First-principles data

| Compound | Space group | Theory | Result |
|---|---|---|---|
| CaInAsO | No. 186 | LDA | cell volume (Z = 2) 162.8 Å³ |
| ScNbO4 | No. 7 | r2SCAN | cell volume (Z = 2) 132.2 Å³ |
| Be4BPS4 | R3m | HSEsol | cell volume (hexagonal axes) 405.6 Å³; number of formula units Z 3 |
| CaAlSiH | No. 156 | PBEsol | cell volume 67.06 Å³; number of formula units Z 1 |
| V2GaGe | P63/mmc | r2SCAN+SOC | cell volume (Z = 2) 124.9 Å³ |
| Hf2TiMoO8 | No. 3 | CHGNet 0.3.0 (machine-learned potential) | cell volume 160.7 Å³; number of formula units Z 1; volume per atom 13.39 Å³ |
| BaAg2SnSe3S | No. 1 | r2SCAN+rVV10 | cell volume 216.1 Å³; number of atoms in the cell 8 |
| Bi2S2Se | No. 166 | rev-vdW-DF2 | cell volume (hexagonal axes, 15 atoms) 412.5 Å³ |